First-principles data

Crystal & Symmetry & System & Functional & Result \\
\hline
NbW$_2$CN$_2$ & #38 & -3% uniaxial strain along [100] & SCAN & DOS near E$_F$ (about ±0.2 eV) 0.292 states/eV per atom \\
2H-tantalum disulfide & - & +1.5% biaxial strain in the (0001) plane & HSEsol & DOS near E$_F$ (about ±0.2 eV) 0.658 states/eV per atom \\
GaAlTe$_3$ & #155 & - & r2SCAN+D3(BJ) & DOS near E$_F$ (about ±0.2 eV) 0.095 states/eV per atom \\
Y$_4$RuAg$_3$ & #123 & - & DFT (PBEsol) & DOS near E$_F$ (about ±0.2 eV) 0.747 states/eV per atom; G$_{Hill}$ 35.09 GPa; Hill Young's modulus E$_H$ 92.49 GPa; elastic modulus C$_{11}$ 134.8 GPa; elastic modulus C$_{12}$ 54.44 GPa; elastic modulus C$_{13}$ 66.84 GPa \\